DFT results

| crystal | symmetry | case | functional | result | measured |
|---|---|---|---|---|---|
| Tl3Cu3Ta2S8 | C2 | Mn on Ta's site | r2SCAN+rVV10 with HSE06 band edges | number of unpaired electrons (q = 0) 2; number of unpaired electrons (q = -1) 3; number of unpaired electrons (q = -2) 4; number of unpaired electrons (q = -3) 5 | - |
| Tl<sub>2</sub>ZnBr<sub>3</sub>Cl | P2<sub>1</sub>/m, monoclinic | - | r2SCAN+rVV10 | E above hull 9 meV per atom; energy of cohesion 2.81 eV per atom; calculated density 5.75 g/cm^3; ΔE<sub>f</sub> with SOC -1.020 eV per atom | - |
| TaVGe<sub>2</sub> | P2<sub>1</sub>/m, monoclinic | - | DFT (r2SCAN) | atomic volume 15.7 Å³ per atom | - |
| Ba<sub>4</sub>TiRu<sub>3</sub>O<sub>12</sub> | R-3m, rhombohedral | under 7.5 GPa pressure | DFT (r2SCAN) | ΔV/V<sub>0</sub> -4.734 % | - |
| α-Hf | - | - | DFT (r2SCAN) | electron-phonon coupling strength 0.40; relative contribution of the three lowest phonon branches to λ 61 %; superconducting T<sub>c</sub> 0.19 K; T<sub>c</sub>^aniso 0.21 K; T<sub>c</sub>^McMillan 0.22 K; Allen–Dynes T<sub>c</sub> 0.22 K | electron–phonon coupling constant 0.34 (empirical, from tunnelling, Tc and specific heat), superconducting temperature 0.13 K (hexagonal) |
| CeBr2 | R3m | - | hybrid DFT (HSE06) | calculated smallest direct gap 1.50 eV | - |
| Mg<sub>8</sub>SnBi<sub>2</sub> | C2/m, monoclinic | - | DFT (r2SCAN) | absorptive part of the interband relative permittivity at 3 eV 13; absorptive part of the interband relative permittivity at 5 eV 2.9 | - |
| orthorhombic Ba<sub>3</sub>P<sub>4</sub>(010) grown on chalcopyrite copper indium telluride (103) | - | - | r2SCAN+rVV10 | work of separation W<sub>sep</sub> 0.88 J/m2; shortest film–substrate distance 2.22 Å; dipole-induced potential shift at the interface -1.87 eV | - |